Simulation summary

With r²SCAN, we obtain for BeGeAs2 (I-42d) a κ$_{lat}$ along the a axis at room temperature from the phonon Boltzmann equation in r2SCAN of 46.36 W m⁻¹ K⁻¹, a κ$_{ph}$(300 K) parallel to b from the Peierls–Boltzmann equation at the r²SCAN level of 46.36 W m⁻¹ K⁻¹, a r2SCAN BTE lattice thermal conductivity along c at room temperature of 45.25 W m⁻¹ K⁻¹, a Λ$_{50}$ at room temperature (phonon BTE, r2SCAN) of 333.9 nm, a r2SCAN-BTE orientationally averaged lattice thermal conductivity at room temperature in the isotopically pure limit of 48.71 W m⁻¹ K⁻¹ and a r2SCAN BTE 4ph share of heat-carrying phonon scattering at room temperature of 6.0 %. Calculations on a Sn substitutional on In in AgZnInSe$_3$ (Cm) (growth conditions most conducive to defect formation) with r2SCAN+rVV10 with HSE06 band edges yield an E$_{form}$ (E$_F$ at midgap) of 0.47 eV.